First-principles data

Q: What does r2SCAN give for BaBi₂O₆ in P-31m, no. 162?
A: The conventional cell volume is 157.6 Å³, the number of formula units Z is 1 and the volume per atom is 17.51 Å³.

Task: estimate the r2SCAN result for Ag₃Fe in Fm-3m, no. 225.
Answer: volume of the unit cell (16 atoms) 260.9 Å³